Computed values

Calculations on La2Rh2Au (Cmmm, orthorhombic) with r2SCAN meta-GGA yield an energy above the ground-state hull of 8 meV/atom, a cohesive energy of 5.23 eV atom⁻¹, a Fermi-level density of states of 0.55 per eV per atom, a bare electronic specific heat coefficient γ of 6.50 mJ/(mol K²), a density of 9.73 g/cm³ and an E_form (SOC) of -0.800 eV atom⁻¹.

Calculations on TiMo2B2 (P4/mbm, tetragonal) with r2SCAN meta-GGA yield an energy above the ground-state hull of 5 meV/atom, a cohesive energy of 6.35 eV atom⁻¹, a Fermi-level density of states of 0.21 per eV per atom, a bare electronic specific heat coefficient γ of 2.55 mJ/(mol K²) and a density of 7.72 g/cm³.

With PBEsol+DMFT, we obtain for W2TiSe6 (P-6m2, hexagonal) a γ of 1.908 mJ/(mol K²).

Calculations on Ta2MoSi6 (C222) with r2SCAN meta-GGA yield a frequency of the lowest Γ-point optical mode (negative values denote imaginary frequencies) of 133.6 1/cm, a direction-averaged CLTE at room temperature of 6.977 ppm/K, a Grüneisen coefficient at a temperature of 300 K of 1.641, a CP(T = 300 K) of 197.46 J/(mol K) and a S at 298.15 K of 200.70 J/(mol K).

With r2SCAN meta-GGA, we obtain for CaLa2Rh4Sb3 (P-4m2) an energy above the ground-state hull of 38 meV/atom, a cohesive energy of 4.85 eV atom⁻¹, a Fermi-level density of states of 0.51 per eV per atom, a bare electronic specific heat coefficient γ of 12.0 mJ/(mol K²), a density of 8.22 g/cm³ and an E_form (SOC) of -0.911 eV atom⁻¹.

With r2SCAN meta-GGA, we obtain for Ca6Co(CN2)2N3 (P2_12_12, orthorhombic) a constant-volume heat capacity at 50 K of 43 J/(mol K), a constant-volume heat capacity at 100 K of 142 J/(mol K), a constant-volume heat capacity at 200 K of 254 J/(mol K), a constant-volume heat capacity at 298 K of 304 J/(mol K), a constant-volume heat capacity at 600 K of 358 J/(mol K) and a constant-volume heat capacity at 1000 K of 379 J/(mol K).

With r2SCAN meta-GGA, we obtain for La2Au7Zn12 (P-3) an energy above the ground-state hull of 48 meV/atom, a cohesive energy of 2.75 eV atom⁻¹, a Fermi-level density of states of 0.40 per eV per atom, a bare electronic specific heat coefficient γ of 19.7 mJ/(mol K²), a density of 10.41 g/cm³ and an E_form (SOC) of -0.411 eV atom⁻¹.

With r2SCAN meta-GGA, we obtain for Nb2AuSn (I4/mmm, tetragonal) an energy above the ground-state hull of 0.0 meV/atom, a cohesive energy of 5.10 eV atom⁻¹, a Fermi-level density of states of 0.30 per eV per atom, a bare electronic specific heat coefficient γ of 2.88 mJ/(mol K²), a density of 11.4 g/cm³ and an E_form (SOC) of -0.230 eV atom⁻¹.